Compound, Symmetry, Method, Cell volume V (6 atoms) [Å³], Volume per atom [Å³]
GaFe3Ge2, P6/mmm, r2SCAN meta-GGA, 87.06, 14.51